Computed values

We ran r2SCAN meta-GGA on a (30-31)-oriented hexagonal B2 Gd1 Ru3 surface [P6/mmm] and found that its surface energy γ is 2.34 J m⁻².